DFT results

Calculations on Na2NiIrH6 (space group Fm-3m, cubic) (element: H) with PET-OMat, harmonic, on a structure that the potential relaxed and DFT didn't yield a single-axis rms vibrational amplitude of hydrogen at 0 K with a machine learning interatomic potential of 0.1453 Å and a single-axis rms vibrational amplitude of hydrogen at 298 K with a machine learning interatomic potential of 0.161 Å.